monoclinic Ca4 S1 Se1 Te2 (P2/m, No. 10), T = 600 K by r2SCAN+rVV10 -> cubic-to-harmonic force ratio in percent at classical thermal displacements 26, percentage contribution of four-phonon processes to the scattering of heat-carrying phonons 13, off-diagonal contribution to lattice thermal conductivity in percent 7
TlEuMo2O8 (P4/nnc), at 300 K by r2SCAN -> cubic-to-harmonic force ratio in percent at classical thermal displacements 15, percentage contribution of four-phonon processes to the scattering of heat-carrying phonons 16, off-diagonal contribution to lattice thermal conductivity in percent 31
rhombohedral manganese chromium tantalum oxide (Mn₂CrTaO₆) (R3, No. 146), T = 600 K by r2SCAN+U -> cubic-to-harmonic force ratio in percent at classical thermal displacements 21, percentage contribution of four-phonon processes to the scattering of heat-carrying phonons 18, off-diagonal contribution to lattice thermal conductivity in percent 21
monoclinic P1 Sb1 Sn1 Zn1 (Cc, No. 9), T = 600 K by r2SCAN+rVV10 -> cubic-to-harmonic force ratio in percent at classical thermal displacements 25, percentage contribution of four-phonon processes to the scattering of heat-carrying phonons 22, off-diagonal contribution to lattice thermal conductivity in percent 2
cubic magnesium nickel oxide (Mg₃NiO₄) (Pm3̄m, No. 221), T = 600 K by r2SCAN+U -> cubic-to-harmonic force ratio in percent at classical thermal displacements 21, percentage contribution of four-phonon processes to the scattering of heat-carrying phonons 12, off-diagonal contribution to lattice thermal conductivity in percent 5
orthorhombic zinc scandium rhodium oxide (ZnScRhO₄) (Imma, No. 74), T = 300 K by r2SCAN -> cubic-to-harmonic force ratio in percent at classical thermal displacements 17, percentage contribution of four-phonon processes to the scattering of heat-carrying phonons 6, off-diagonal contribution to lattice thermal conductivity in percent 1
orthorhombic B2 Ga2 O7 Sr1 (Cmcm, No. 63), T = 300 K by r2SCAN -> cubic-to-harmonic force ratio in percent at classical thermal displacements 14, percentage contribution of four-phonon processes to the scattering of heat-carrying phonons 26, off-diagonal contribution to lattice thermal conductivity in percent 15
Ca2MgAs2 (Cmc21), at 300 K by r2SCAN+rVV10 -> cubic-to-harmonic force ratio in percent at classical thermal displacements 17, percentage contribution of four-phonon processes to the scattering of heat-carrying phonons 5, off-diagonal contribution to lattice thermal conductivity in percent 5